Simulation summary

Calculations on Sr3LaNb3O12 (space group R3) with r²SCAN yield a largest linear electro-optic coefficient of 7.05 pm/V, a maximum n³r of 69.9 pm/V and a highest n³r normalized by the relative permittivity in the field direction of 1.53 pm/V.

Calculations on lanthanum zirconium oxide (space group Cmc21) with r²SCAN yield a largest linear electro-optic coefficient of 4.24 pm/V, a maximum n³r of 41.0 pm/V and a highest n³r normalized by the relative permittivity in the field direction of 0.73 pm/V.

With r²SCAN and r²SCAN+rVV10, we obtain for SrIn(BF4)F2 (space group P1) a largest linear electro-optic coefficient of 5.37 pm/V, a maximum n³r of 20.7 pm/V and a highest n³r normalized by the relative permittivity in the field direction of 3.00 pm/V.

Calculations on sodalite-type Sr4Al6O12S with r²SCAN yield a largest linear electro-optic coefficient of 1.49 pm/V, a maximum n³r of 6.51 pm/V, a highest n³r normalized by the relative permittivity in the field direction of 0.70 pm/V and a RI of 1.636.

With r²SCAN, we obtain for silver metaborate (space group Cc) a largest linear electro-optic coefficient of 4.41 pm/V, a maximum n³r of 27.1 pm/V and a highest n³r normalized by the relative permittivity in the field direction of 3.81 pm/V.

With r²SCAN and r²SCAN+rVV10, we obtain for MgCdTe2 (space group P3m1) a largest linear electro-optic coefficient of 3.20 pm/V, a maximum n³r of 47.2 pm/V and a highest n³r normalized by the relative permittivity in the field direction of 5.53 pm/V.